Task: estimate the PBE+D3 result for antifluorite diberyllium boride.
Answer: unit-cell volume (12 atoms) 91.56 Å³

Q: What does r²SCAN give for LaPdPtP2 (I-4m2)?
A: The cell volume V is 177.5 Å³, the number of atoms in the cell is 10 and the volume per atom is 17.75 Å³.

Task: estimate the MACE-MPA-0 (machine-learned potential) result for Ir$_2$NiCuAl$_4$ (Cmmm).
Answer: cell volume V (Z = 2) 210.2 Å³

Q: What does PET-OMat-S (machine-learned potential) give for HfNb (Pm-3m)?
A: The unit-cell volume (2 atoms) is 39.97 Å³.

Q: What does r²SCAN give for Co$_3$Ni$_2$ (C2/m)?
A: The cell volume V (Z = 2) is 106.3 Å³ and the volume per atom is 10.63 Å³.

Task: estimate the AM05 result for NbMo$_3$ (Cmmm).
Answer: unit cell volume (8 atoms) 126.0 Å³ and volume per atom 15.75 Å³

Task: estimate the PBEsol result for ScBN$_2$ (P2/m).
Answer: conventional cell volume 118.8 Å³ and number of atoms in the cell 12

Q: What does rVV10 give for WV$_2$S$_6$ (R-3)?
A: The unit cell volume (hexagonal axes, Z = 3) is 484.5 Å³ and the volume per atom is 17.95 Å³.

Task: estimate the r²SCAN result for zinc sulfide (ZnS) (P6$_3$mc).
Answer: volume of the conventional unit cell (32 atoms) 626.2 Å³

Task: estimate the PET-OMat-S (machine-learned potential) result for KPb2 (Fd-3m).
Answer: conventional cell volume (Z = 8) 881.9 Å³

Q: What does r²SCAN give for YMn3O5 (P63/mmc)?
A: The unit cell volume is 230.8 Å³ and the number of atoms in the cell is 18.

Q: What does r²SCAN give for VMoSi4 (C2/m)?
A: The cell volume V (Z = 2) is 155.7 Å³.

Task: estimate the r²SCAN result for Ca$_2$Rh$_5$B$_4$ (Fmmm).
Answer: cell volume V (44 atoms) 598.8 Å³

Task: estimate the r²SCAN+rVV10 result for Ba2Ag5Hg (Cmcm).
Answer: unit cell volume (Z = 4) 833.3 Å³

Q: What does PW91 give for PtCu (Cmmm)?
A: The cell volume V (Z = 2) is 56.89 Å³ and the volume per atom is 14.22 Å³.

Q: What does LDA give for germanium (Ge)?
A: The cell volume is 174.8 Å³ and the number of atoms in the cell is 8.

Q: What does r²SCAN give for NiMnCr$_2$O$_6$ (R3)?
A: The volume of the unit cell (hexagonal axes, 30 atoms) is 283.8 Å³.

Task: estimate the PBE result for SrCa(O$_2$)$_3$ (Pm-3).
Answer: volume of the conventional unit cell 101.8 Å³ and number of formula units Z 1

Task: estimate the r²SCAN result for SrCaZn$_2$O$_4$ (P2$_1$/m).
Answer: cell volume (16 atoms) 205.9 Å³

Q: What does rev-vdW-DF2 give for ScGe2SbTe5 (P3m1)?
A: The cell volume V is 262.4 Å³, the number of formula units Z is 1 and the volume per atom is 29.16 Å³.

Task: estimate the r²SCAN result for CsRbGa$_2$S$_4$ (C2/c).
Answer: unit cell volume (64 atoms) 1770 Å³

Task: estimate the r²SCAN result for La$_5$Fe$_3$Ga$_2$ (I2$_1$3).
Answer: unit-cell volume 973.6 Å³ and number of atoms in the cell 40

Task: estimate the r²SCAN result for Lu$_5$CuSe$_6$S$_2$ (R3m).
Answer: volume of the conventional unit cell (hexagonal axes) 1087 Å³, number of atoms in the cell 42 and volume per atom 25.89 Å³

Q: What does LDA give for Sc2Ge2Te5 (P-3m1)?
A: The conventional cell volume is 244.2 Å³, the number of atoms in the cell is 9 and the volume per atom is 27.13 Å³.

Task: estimate the r²SCAN result for Rb$_4$O$_8$ICl$_3$ (Imm2).
Answer: unit cell volume 656.2 Å³, number of formula units Z 2 and volume per atom 20.51 Å³

Q: What does r²SCAN give for La$_2$Co$_3$Si (R-3m)?
A: The unit-cell volume (hexagonal axes, 18 atoms) is 298.4 Å³.

Q: What does r²SCAN give for TiNiB (Cmcm)?
A: The cell volume V is 124.7 Å³ and the number of formula units Z is 4.

Task: estimate the r²SCAN result for sodium aluminum molybdate (NaAlMo$_2$O$_8$) (C2/c).
Answer: unit-cell volume 671.5 Å³ and number of atoms in the cell 48

Task: estimate the PBEsol result for CsMnF$_6$ (R-3m).
Answer: conventional cell volume (hexagonal axes, 24 atoms) 412.8 Å³

Q: What does WC give for LaAu2ZnGa2 (P-3m1)?
A: The volume of the unit cell (Z = 1) is 117.6 Å³.

Q: What does r²SCAN give for BeB$_2$C$_2$ (I-42d)?
A: The unit-cell volume (20 atoms) is 125.0 Å³.

Task: estimate the PBEsol result for MgLu2O4 (I4/mmm).
Answer: unit-cell volume (Z = 2) 159.9 Å³ and volume per atom 11.42 Å³